Calculated properties

At the r²SCAN level, rhombohedral barium strontium tungsten oxide (BaSr2W2O9) (space group R3m, #160) shows a volume of the unit cell (hexagonal axes, 42 atoms) of 560.7 Å³ and a volume per atom of 13.35 Å³.

According to WC, Y6SnSiC2 (space group Fm-3m) has a volume of the unit cell of 880.3 Å³, a number of formula units Z of 4 and a volume per atom of 22.01 Å³.